Simulation summary

DFT (r2SCAN) run on Ba3Er2O6 (space group C2/m) (remark: 4f moments left out) finished: total magnetic moment per atom = 0.0 μ_B/atom
optB86b-vdW run on InGaS3 (space group P-3m1) finished: total magnetic moment per atom = 0.0 μ_B/atom
hybrid DFT (HSE06) run on MgRbBO3 (space group P2_13, no. 198) finished: total magnetic moment per atom = 0.0 μ_B/atom
DFT (r2SCAN) run on BaPaNi2P2 (space group P-3m1) finished: total magnetic moment per atom = 0.0 μ_B/atom
DFT (r2SCAN) run on TaV2B2 (space group P4/mbm) finished: total magnetic moment per atom = 0.0 μ_B/atom
DFT (PBEsol) run on Pd4RbH3 (space group P4/mmm, no. 123) finished: total magnetic moment per atom = 0.0 μ_B/atom
r2SCAN+rVV10 run on Pt3Na2Se4 (space group Fmmm, no. 69) finished: total magnetic moment per atom = 0.0 μ_B/atom
DFT (PBE) run on NaB5C (space group P4/nmm, no. 129) finished: total magnetic moment per atom = 0.0 μ_B/atom
hybrid DFT (HSE06) run on YCuSe2 (space group P3m1) finished: total magnetic moment per atom = 0.0 μ_B/atom
DFT (r2SCAN) run on Ga2AcSi2 (space group I4/mmm, no. 139) finished: total magnetic moment per atom = 0.0 μ_B/atom
r2SCAN+rVV10 run on MnLi2Br6 (space group R-3, no. 148) finished: total magnetic moment per atom = 0.3 μ_B/atom
DFT (r2SCAN) run on AlCoSi2 (space group I-4m2, no. 119) finished: total magnetic moment per atom = 0.0 μ_B/atom
DFT (r2SCAN) run on Al2ThLa (space group Pmmn, no. 59) finished: total magnetic moment per atom = 0.1 μ_B/atom
DFT (PBEsol) run on Cu2Pt6Re (space group P-3m1, no. 164) finished: total magnetic moment per atom = 0.0 μ_B/atom
DFT (r2SCAN) run on Zn2Be2Co (space group I4/mmm, no. 139) (remark: the magnetic order is undecided) finished: total magnetic moment per atom = 0.0 μ_B/atom
r2SCAN+rVV10 run on ordered Hg0.25Zn0.75O (space group P2_1, no. 4) finished: total magnetic moment per atom = 0.0 μ_B/atom